First-principles data

crystal & symmetry & theory & result \\
\hline
Co5Cu2 & Immm & r²SCAN & volume of the conventional unit cell 153.8 Å³; number of atoms in the cell 14; volume per atom 10.99 Å³ \\
GeSi4 & R3m & GGA-PBEsol & unit-cell volume (hexagonal axes, 30 atoms) 615.7 Å³ \\
LuPt2Ni & P4/mmm & GGA-PBEsol & cell volume V (Z = 1) 61.60 Å³ \\
Ru & Fm-3m & r²SCAN & volume of the conventional unit cell (4 atoms) 54.21 Å³ \\
PtHgPb4 & I422 & GGA-PBEsol & unit cell volume 305.5 Å³; number of atoms in the cell 12 \\
Cr2PuO7 & Cmc2_1 & r²SCAN & unit-cell volume (Z = 4) 468.4 Å³ \\
ordered GaSe0.875S0.125 & P3m1 & SevenNet-0+D3(BJ) (machine-learned potential) & cell volume V 390.0 Å³; number of atoms in the cell 16; volume per atom 24.38 Å³ \\
LiCo2O4H & P-3m1 & r²SCAN & volume of the conventional unit cell 62.00 Å³; number of formula units Z 1 \\
Pb4V2O4(Se2O5)(SeO3)4 & Fdd2 & r2SCAN+D3 & volume of the unit cell 3923 Å³; number of formula units Z 8 \\
Sc2Tc3Fe & P6_3/mmc & r²SCAN & unit-cell volume 195.6 Å³; number of formula units Z 2 \\
PbGe & F-43m & r²SCAN & cell volume V 257.8 Å³; number of formula units Z 4; volume per atom 32.22 Å³ \\
MgHf3Pt2 & Pmc21 & r²SCAN & volume of the unit cell (12 atoms) 239.6 Å³ \\
CaTeO3 & P2_1/m & GGA-PBEsol & cell volume (10 atoms) 151.6 Å³ \\
Ca3Hf2S7 & I4/mmm & GGA-PBEsol & unit-cell volume (24 atoms) 560.1 Å³ \\
PdSe & P4_2/mbc & r²SCAN & conventional cell volume 963.8 Å³; number of formula units Z 24; volume per atom 20.08 Å³ \\
La2Ni2O5 & C2/c & r2SCAN+U & cell volume (Z = 4) 458.3 Å³; volume per atom 12.73 Å³ \\
In2SnMoO8 & Cmmm & r²SCAN & unit cell volume (24 atoms) 296.9 Å³ \\
C1b MnNiSb & - & GGA-PBEsol & cell volume (Z = 4) 196.9 Å³ \\
Ba5Ge4 & C2/m & r²SCAN & unit-cell volume (18 atoms) 627.3 Å³; volume per atom 34.85 Å³ \\
zincblende AlAs & - & r2SCANh & unit-cell volume (Z = 4) 182.3 Å³ \\
tetragonal scheelite BiVO4 & - & r2SCAN+D3(BJ)-ATM & unit cell volume (24 atoms) 302.6 Å³; volume per atom 12.61 Å³ \\
Ni2SiO4 spinel & - & HSE & cell volume V 521.3 Å³; number of atoms in the cell 56; volume per atom 9.310 Å³ \\
Cd4ZnSe5 & I-4m2 & LC-ωPBE & unit cell volume 528.9 Å³; number of formula units Z 2 \\
Ba3Hg2Cd2As4 & P-3m1 & WC & unit-cell volume 302.7 Å³; number of atoms in the cell 11 \\